compound	space group	functional	E − E_fluorite [meV atom⁻¹]
strontium fluoride	P4_2/mnm, No. 136	r2SCAN meta-GGA	135.1